| Compound | Space group | Theory | Result |
|---|---|---|---|
| Br6Hg2Sn | P-1 | r2SCAN+rVV10 | effective electron mass at 15° to the [1−10] direction 0.57 m_0; effective electron mass at 16° to the [110] direction 1.2 m_0; electron effective mass at 4° from the normal to the ab plane 9.5 m_0 |
| I4/mmm CaO2 (001)/Fd-3m C (100) heterojunction | - | r2SCAN+rVV10 with HSE06 band edges | valence band discontinuity ΔEv (positive if higher in the film) 0.793 eV; conduction band discontinuity ΔEc (positive if higher in the film) 0.598 eV |
| C10H15As5Cu2FeI2 | P-1 | hybrid DFT (HSE06) | theoretical band gap 2.56 eV |
| Li7Nb12O24 | P-1 | PBEsol+DMFT at 600 K | proportion of states on the magnetic ions at the poorer edge of the DMFT band gap, defined as 0 if the gap is absent or set by a broad band 0.00 % |
| BaLu2CuO5 | Pnma | DFT (r2SCAN) | bandgap pressure coefficient αP -1.3 meV/GPa; theoretical band gap volume deformation potential 0.18 eV; theoretical direct-gap volume deformation potential aV 0.18 eV; logarithmic derivative of the magnetic moment with respect to volume 0.07; bulk modulus (K) 140 GPa |
| La2Pd3Sn4Ge | P-4m2 | DFT (r2SCAN) | volume-normalised absorption cross-section of a small spherical particle in water over 400–700 nm 17 μm²/μm³; volume-normalised absorption cross-section of a small spherical particle in water over 700–1350 nm 5.7 μm²/μm³ |
| CoPt5Sb | P4/mmm | DFT (r2SCAN) | theoretical band gap 0.00 eV |
| AlAu4Zn5 | C2/m | DFT (r2SCAN) | Au 5d contribution to N(EF) in states per eV per Au atom 0.054; Zn 3d contribution to N(EF) in states per eV per Zn atom 0.005; Al 3p contribution to N(EF) in states per eV per Al atom 0.28 |